Computed values

| Formula | Symmetry | System | Method | Average Se 3d5/2 screening shift [eV] |
|---|---|---|---|---|
| NbSe2Br2 | No. 12 | element: Se | r2SCAN meta-GGA | 0.65 |